Calculated properties

## CdHgS2 (P4/mmm)
DFT-r2SCAN results
unit-cell volume: 83.07 Å³
number of atoms in the cell: 4
volume per atom: 20.77 Å³

## CsSr2AsCl2 (P-6m2)
PW91 results
unit cell volume: 210.2 Å³
number of atoms in the cell: 6